First-principles data

With MACE-MPA-0+D3(BJ) (machine-learned potential), we obtain for YLuMg2P2O2 in P2/m a unit-cell volume (Z = 2) of 268.0 Å³.
With r2SCAN+U, we obtain for Ag3Co2F7 in P1 a volume of the unit cell (12 atoms) of 155.8 Å³.